Task: estimate the PET-MAD-S 1.6 (machine-learned potential) result for BaZn2 (C2/c).
Answer: volume of the conventional unit cell (12 atoms) 306.6 Å³ and volume per atom 25.55 Å³